compound	space group	system	theory	remark	result
ScAgCuIn (110) surface	F4̄3m	13.8 Å thick film	HSE06	doubtful: it includes the strain energy of another functional's geometry	specific surface energy 1.26 J/m2
Y₃PdPt₂In₃	P6̄2m	-	r²SCAN	-	optical absorption per unit volume of a small spherical particle in water between 400 and 700 nm 16 μm²/μm³; optical absorption per unit volume of a small spherical particle in water between 700 and 1350 nm 6.7 μm²/μm³
Li7Pt2Ag9Sn6	Pmm2	-	r²SCAN	-	enthalpy of formation -0.31 eV atom⁻¹
LaGaAl₂	Amm2	-	r²SCAN	-	incompressibility 67 GPa
Al2SnO5	C2/c	temperature: 300, grain: 20	r²SCAN	-	c-axis lattice thermal conductivity at room temperature from the Boltzmann transport equation with r2SCAN 13.74 W/(m·K)
Mg2TiO4	P4122	W substituting for Ti, 1 in 4	r²SCAN	-	total spin magnetic moment of the cell 1.998 μB; max. atomic spin moment ms 1.228 μB
Ca₃(BO₃)P	P6₃/mmc	at T = 600 K	r²SCAN	-	lattice contribution to the thermal conductivity parallel to a 1.8 W/(m·K); lattice thermal conductivity along the b axis 1.8 W/(m·K); c-axis lattice thermal conductivity 1.8 W/(m·K)
C₂₂H₁₈N₄O₂S₂	P1̄	-	r²SCAN+rVV10	-	energy above hull (E_hull) 194 meV per atom; cohesive energy 5.15 eV atom⁻¹; density 1.51 g/cm3